Calculated properties

compound & symmetry & method & result \\
\hline
HfFe$_{2}$Si$_{2}$ & #57 & r2SCAN meta-GGA & volume 13.2 Å³/atom \\
Ag2CdGeSeS3 & Cm & r2SCAN+rVV10 & calculated least direct gap 0.77 eV \\